First-principles data

## UI3Cl [C2/m]
r²SCAN+rVV10 shifted to the HSE06 gap results
refractive index in the long-wavelength limit: 2.21
electronic part of the relative permittivity (εel): 4.87
RI at 589 nm: 2.43
long-wavelength birefringence: 0.121
optical birefringence at 589 nm: 0.173
E_onset (direct absorption, α = 1/μm): 2.21 eV

## WY2O6 [P212121], N_O center, Wyckoff position 4a (0.18, 0.64, 0.82)
r²SCAN with HSE06 band edges results
remark: further charges may be stable
transition level ε(3+/2+) measured from the VBM: 1.24 eV
transition level ε(3+/2+) measured down from the CBM: 3.75 eV
transition level ε(2+/1+) measured from the VBM: 1.73 eV
transition level ε(2+/1+) measured down from the CBM: 3.25 eV
transition level ε(1+/0) measured from the VBM: 1.93 eV
transition level ε(1+/0) measured down from the CBM: 3.06 eV